| Compound | Theory | Remark | Result |
|---|---|---|---|
| ε-Cu₁₅Si₄ (110)/cubic RuSi (110) interface | r2SCAN+rVV10 | this method failed a lab check: work of separation | work of separation 3.54 J/m² |
| cubic antiperovskite K₃OI (100)/cubic Si (110) interface, lattice match 2 | r2SCAN+rVV10 | - | work of separation 1.73 J/m²; shortest interatomic distance across the interface 1.60 angstrom; potential step due to the interface dipole -3.06 eV |
| face-centered cubic Pt (111)/orthorhombic SrSi₆N₈ (100) interface | r2SCAN+rVV10 | this method failed a lab check: work of separation | work of separation 2.35 J/m² |
| Pnma CaSc2O4(100) on P63mc ZnO(10-10) | r2SCAN+rVV10 | - | work of separation 1.11 J/m²; shortest interatomic distance across the interface 1.92 angstrom; potential step due to the interface dipole -1.59 eV |
| tetragonal ZnGeP₂ (100)/tetragonal CuBSe₂ (101) interface | r2SCAN+rVV10 | - | work of separation 1.17 J/m²; shortest interatomic distance across the interface 2.18 angstrom; potential step due to the interface dipole -0.131 eV |
| Fm-3m NdSb(100) on Cmcm YBO3(100) | r2SCAN+rVV10 | this method failed a lab check: work of separation | work of separation 0.92 J/m² |
| cubic ZrO₂ (110)/trigonal SrMg₂As₂ (101̄1) interface | r2SCAN+rVV10 | - | work of separation 0.951 J/m²; shortest interatomic distance across the interface 1.95 angstrom; potential step due to the interface dipole -0.258 eV |
| bilayer Cu₃Se₂O₆Cl₂ | r2SCAN+rVV10 | - | work of separation 0.288 J/m²; interlayer shear force constant per unit area 23.7 GPa/nm; interlayer gap between outermost atomic planes 1.835 angstrom |
| R-3m RbSmO2(10-14) on P-4m2 InGaSb2(100) [zincblende (110)] | r2SCAN+rVV10 | - | work of separation 0.50 J/m²; shortest interatomic distance across the interface 2.11 angstrom; potential step due to the interface dipole -1.97 eV |
| F-43m BP(110) on Fd-3m La2Zr2O7(110) | r2SCAN+rVV10 | - | work of separation 0.71 J/m²; shortest interatomic distance across the interface 1.42 angstrom; potential step due to the interface dipole 1.64 eV |
| L-Mg₂NF (001)/cubic PbS (100) interface | r2SCAN+rVV10 | - | work of separation 0.96 J/m²; shortest interatomic distance across the interface 2.64 angstrom; potential step due to the interface dipole -0.69 eV |
| chalcopyrite CuInTe₂ (103)/chalcopyrite AgGaTe₂ (103) interface, lattice match 2 | r2SCAN+rVV10 | - | work of separation 1.17 J/m²; shortest interatomic distance across the interface 2.58 angstrom; interface dipole barrier -0.36 eV |
| trigonal B₂O₃ (011̄1)/cubic InP (110) interface | r2SCAN+rVV10 | - | work of separation 0.240 J/m²; shortest interatomic distance across the interface 2.17 angstrom; potential step due to the interface dipole 0.188 eV |
| L12 TmIn₃ (100)/cubic ZnSe₂ (100) interface | r2SCAN+rVV10 | this method failed a lab check: work of separation | work of separation 2.21 J/m² |
| stannite-type Cu₂CdGeTe₄ (103)/orthorhombic K₂Se₃ (110) interface | r2SCAN+rVV10 | - | work of separation 0.354 J/m²; shortest interatomic distance across the interface 2.45 angstrom; potential step due to the interface dipole 1.11 eV |
| rhombohedral KPrS₂ (0001)/rhombohedral Bi₂Te₂Se (0001) interface | r2SCAN+rVV10 | - | work of separation 0.229 J/m²; shortest interatomic distance across the interface 3.66 angstrom; potential step due to the interface dipole -1.54 eV |
| RuAl (110)/NaCl (110) stack | r2SCAN+rVV10 | this method failed a lab check: a work of adhesion's change between two substrates | work of separation 0.530 J/m²; metal–substrate work of adhesion Wa (not exceeding 2σ_metal) 0.530 J/m²; Young contact angle θY 144 deg |
| Pm-3m BaNbO3(111) on P63mc GaN(11-20) | r2SCAN+rVV10 | this method failed a lab check: work of separation | work of separation 2.71 J/m² |
| face-centered cubic Au (110)/cubic TlBr (110) interface | r2SCAN+rVV10 | this method failed a lab check: work of separation | work of separation 0.862 J/m² |
| Co(0001) on SnO(001) (litharge structure) | r2SCAN+rVV10 | this method failed its lab check | work of separation 1.53 J/m²; metal–substrate work of adhesion Wa (not exceeding 2σ_metal) 1.53 J/m²; Young contact angle θY 114 deg |
| tetragonal Zn₃P₂ (100)/cubic Cu₃NbS₄ (110) interface, lattice match 2 | r2SCAN+rVV10 | - | work of separation 0.923 J/m²; shortest interatomic distance across the interface 2.22 angstrom; potential step due to the interface dipole -0.0283 eV |
| body-centered cubic Na (100)/cubic NaCl (100) interface | r2SCAN+rVV10 | this method failed a lab check: work of separation | work of separation 0.132 J/m² |
| face-centered cubic Au (100)/monoclinic Ga₂O₃ (100) interface | r2SCAN+rVV10 | this method failed a lab check: work of separation | work of separation 0.686 J/m² |
| Pm-3m TiRu(110) on F-43m CdS(110) | r2SCAN+rVV10 | this method failed a lab check: work of separation | work of separation 2.21 J/m² |